Calculated properties

[LDA] ZrRu4Al3 (P4/mmm, no. 123): volume of the unit cell = 111.3 Å³, number of atoms in the cell = 8
[vdW-DF-cx] V2Pd (P4/nmm): volume of the conventional unit cell = 81.36 Å³, number of atoms in the cell = 6